Calculated properties

Q: What does PBE+D3(BJ) give for Cs2PbF6 (Fm-3m)?
A: The volume of the unit cell is 818.9 Å³ and the number of formula units Z is 4.